Simulation summary

We ran DD-RSH-CAM on interstitial cobalt in tetragonal zirconia [P4_2/nmc] (remark: further charges may be stable) and found that its transition level ε(2+/+) measured from the VBM is 4.80 eV and its transition level ε(2+/+) measured down from the CBM is 1.85 eV. When a zirconium substitutional on titanium in Cu3Au-type Pt3Ti (1 out of 8) is calculated with MACE-MPA-0 (machine-learned potential), the substitutional energy is -0.5 eV.